Sc2CrIrO8 (space group Cmmm, No. 65) by DFT-r2SCAN (remark: has imaginary modes) -> most imaginary phonon frequency -16 cm-1
AgTeF5 (space group Pnma, No. 62) by r²SCAN+rVV10 (remark: has imaginary modes) -> most imaginary phonon frequency -19 cm-1, highest phonon frequency 607 cm-1, highest longitudinal phonon frequency at gamma 607 cm-1
Ba2YBiO6 (space group Pn-3, No. 201) by DFT-r2SCAN (remark: has imaginary modes) -> most imaginary phonon frequency -72 cm-1, highest phonon frequency 706 cm-1
Ba2F5 (space group Ibam) by DFT-r2SCAN (remark: has imaginary modes) -> most imaginary phonon frequency -82 cm-1
Pb2ZrTiO6 (space group Cm, No. 8) by DFT-r2SCAN (remark: has imaginary modes) -> most imaginary phonon frequency -31 cm-1, highest phonon frequency 813 cm-1, highest longitudinal phonon frequency at gamma 722 cm-1
Mg3Au (space group P6_3/mmc, No. 194) by DFT-r2SCAN (remark: has imaginary modes) -> most imaginary phonon frequency -78 cm-1, highest phonon frequency 325 cm-1
Ca4Ir6O19 (space group I23, No. 197) by DFT-r2SCAN (remark: has imaginary modes) -> most imaginary phonon frequency -11 cm-1
DyAgSe2 (space group I4_1md, No. 109) by DFT-r2SCAN (remark: has imaginary modes) -> most imaginary phonon frequency -51 cm-1, highest phonon frequency 218 cm-1, highest longitudinal phonon frequency at gamma 218 cm-1